Simulation summary

| Formula | Symmetry | System | Functional | Remark | Result |
|---|---|---|---|---|---|
| CdZnGa₄O₈ | R3m, No. 160 | - | PBEsol | doubtful | static εr 12.9 |
| PdAuAl | P-1, No. 2 | - | r2SCAN | - | cell volume per atom 15.5 A^3/atom |
| Sn2Ge3Si7 | Pm | Ga substituting for Ge (site 2 of 3), 1 in 6 | LDA | doubtful: it includes the strain energy of another functional's geometry | substitutional energy 0.24 eV |
| Sc₂Se₃ | - | two-dimensional crystal, two monolayers in the same orientation, selenium above scandium | HSE06+D3 | - | length of lattice vector a 3.859 Å; ⟨dNN⟩ 2.647 Å; thickness excluding van der Waals radii 15.91 Å; vertical separation of the two layer centers 9.684 Å |
| PtAs2 | Pa-3 | S on As's site | HSE06 | further charges may be stable | (+/0) donor level above the valence band 0.61 eV; (+/0) donor level below the conduction band 0.00 eV |
| Ti₃Ge | Pm-3n, No. 223 | - | SevenNet-l3i5 (machine-learned potential) | - | formation energy -0.53 eV/atom |
| CsLi₂LaI₆ | R-3, No. 148 | - | r2SCAN+rVV10 | - | energy above the ground-state hull 50 meV/atom; atomization energy per atom 3.27 eV/atom; density 3.77 g/cc; spin-orbit-corrected formation energy per atom -1.556 eV/atom |
| IrPt₂Cu₂ | P2₁/m, No. 11 | - | PBEsol | - | compression modulus 251 GPa |
| La₂Fe₂Ga₂C | C2/m, No. 12 | - | r2SCAN | - | 4s orbital population per Ga atom (occupied states) 1.2; occupied Ga 4s band center relative to the Fermi level -6.27 eV; 4p orbital population per Ga atom (occupied states) 2.4; occupied Ga 4p band center relative to the Fermi level -1.84 eV; 2p orbital population per C atom (occupied states) 3.2; occupied C 2p band center relative to the Fermi level -3.14 eV |
| β-In₀.₅Ga₁.₅O₃/β-Al₀.₅In₀.₅GaO₃ interface, strained to β-In₀.₅Ga₁.₅O₃ (001) | - | - | a dielectric-dependent hybrid + SOC | this method failed a lab check: barrier for holes | band offset VBM(β-In₀.₅Ga₁.₅O₃) − VBM(β-Al₀.₅In₀.₅GaO₃) -0.128 eV |
| Ca2AuN | R3m | - | PBEsol | - | directional harmonic mean hole mass ⟨1/mh*⟩⁻¹ 2.818 m₀; VRH shear modulus G 31.36 GPa; isotropic Young's modulus in the Voigt–Reuss–Hill (VRH) scheme 80.51 GPa; elastic modulus C11 101.6 GPa; elastic modulus C12 43.23 GPa |
| Ca₂Ir₃PtGe₄ | P-4m2, No. 115 | - | r2SCAN | - | reflectance at 450 nm 49 %; reflectance at 550 nm 54 %; reflectance at 633 nm 63 %; reflectance at 650 nm 65 % |